First-principles data

We ran DFT-r2SCAN on MnPd9Cu2 (No. 123) and found that its nearest neighbours (Pd–Cu) is 2.70 Å, its nearest neighbours (Pd–Pd) is 2.71 Å and its nearest neighbours (Mn–Pd) is 2.73 Å.
We ran r2SCAN+rVV10 on BaBi2SnS6 (No. 146) and found that its calculated least direct gap with spin-orbit coupling is 1.03 eV.
We ran r2SCAN with HSE06 band edges on a F_S center in RhSbS3 (No. 62) (site 4c at 0.17 0.25 0.49) and found that its transition level above valence band (+1/-1) is 0.87 eV, its transition level below conduction band (+1/-1) is 0.37 eV, its transition level above valence band (-1/-2) is 0.98 eV and its transition level below conduction band (-1/-2) is 0.26 eV.
We ran r2SCAN with HSE06 band edges on a V_Ca center in triclinic CaSi2O5 (site 2i at 0.32 0.96 0.32, in the growth that favours it most) and found that its formation energy with Fermi level in mid gap is 0.25 eV.
When Ba3Mg2In4 (No. 12) is calculated with DFT-r2SCAN (remark: metallic, and in good metals electrons carry most of the heat), the bulk over shear modulus is 1.84, the longitudinal sound speed is 3.23 km/s, the transverse sound speed is 1.81 km/s, the mean sound speed is 2.02 km/s, the Debye temperature is 184 K and the minimum lattice thermal conductivity is 0.36 W/(m K).
When CsRb2IrO4 (No. 119) is calculated with r2SCAN+rVV10, the calculated widest gap near the Fermi level is 0.594 eV and the calculated gap between filled and empty levels is 0.393 eV.
When TaNbSe (No. 99) (P4mm order with 27% unlike pairs) is calculated with r2SCAN+D3(BJ)+SOC (remark: doubtful: it includes the strain energy of another functional's geometry), the energy relative to the P4mm order with 54% unlike pairs is 0.794 meV/atom.
When face-centered cubic Pt(111)/SnSe(100) (Pnma) is calculated with r2SCAN+rVV10, the shortest distance across is 2.57 Å and the interface dipole is 1.65 eV.
When Mg4ZnGa (No. 166) is calculated with DFT-r2SCAN, the wavelength (dip in reflectance) is 610 nm and the reflectance (dip in reflectance) is 22 %.
When tin-119 Mössbauer spectra of CuSnVS4 (No. 74) is calculated with DFT-r2SCAN, the isomer shift against CaSnO3 or SnO2 (Sn) is 1.44 mm/s, the quadrupole splitting (Sn) is 0.11 mm/s, the field gradient Vzz (Sn) is -1.26 ×10²¹ V/m² and the field gradient's asymmetry (Sn) is 0.27.
When Y3Pt2Zn4 (No. 12) is calculated with DFT-r2SCAN, the absorption of a small sphere in water (400 to 700 nm) is 29 μm²/μm³ and the absorption of a small sphere in water (700 to 1350 nm) is 4.5 μm²/μm³.
We ran DFT-r2SCAN on Rb4Sr3UO8 (R-3m) and found that its energy above hull is 45 meV/atom, its cohesive energy is 4.86 eV/atom, its density is 5.30 g/cm³ and its formation energy with spin-orbit coupling is -2.592 eV/atom.
We ran DFT-r2SCAN on Fe2RhGa (No. 216) and found that its density is 9.25 g/cm³.
We ran DFT-r2SCAN on Np2Rh2In (P4/mbm) and found that its magnetic moment is 0.00 μB per atom.
We ran r2SCAN+U on FeVO4·H2O (No. 2) and found that its energy above hull is 0.0 meV/atom and its density is 3.28 g/cm³. When FeVO4·H2O (P-1) is measured, the density is 3.28 g/cm³ (schubnelite).
We ran DFT-r2SCAN on CaSiN2 (calcium silicon nitride) (No. 33) and found that its nearest neighbours (Si–N) is 1.74 Å and its nearest neighbours (Ca–N) is 2.37 Å.
When a Ta_i center in Ta9VO25 (No. 82) (in the growth that favours it most) is calculated with r2SCAN with HSE06 band edges (remark: further charges may be stable), the formation energy with Fermi level at valence band top (charge +5) is -11.29 eV.
When MnAu2Al (Pmmm) is calculated with PBEsol+SOC, the calculated band gap is 0.00 eV.
When Ti3Mn3GeSi2 (P-62m) is calculated with DFT-r2SCAN, the resistivity times mean free path along worst axis is 50.2 ×10⁻¹⁶ Ω m² and the spin polarisation of current is 36 %.
We ran r2SCAN+D3(BJ) on a neutral V_Hf center (next to 6 Se) in ordered HfSe1.5Te0.5 (No. 8) (36-atom cell) and found that its mean outward shift of the defect site's first shell of neighbours is 0.086 Å and its largest shift of a host atom is 0.223 Å.
When Ca2IrInC (No. 123) is calculated with DFT-r2SCAN, the resistivity times mean free path along worst axis is 24.6 ×10⁻¹⁶ Ω m².
We ran DFT-r2SCAN on LaCu4Ga6 (No. 187) and found that its mean Bader charge (La) is 1.47 e, its mean Bader charge (Cu) is -0.41 e and its mean Bader charge (Ga) is 0.03 e.
When SrRhSi3 (No. 107) is calculated with DFT-r2SCAN, the plasma frequency is 4.27 eV, the rms Fermi velocity is 6.00 ×10⁵ m/s, the resistivity times mean free path is 17.5 ×10⁻¹⁶ Ω m², the lowest plasma frequency is 4.08 eV, the highest plasma frequency is 4.62 eV and the resistivity times mean free path along best axis is 15.1 ×10⁻¹⁶ Ω m².
We ran DFT (LDA) on AgHg2GaTe4 (No. 121) (-2.4% biaxial strain in the (001) plane) and found that its volume is 31.1 Å³ per atom.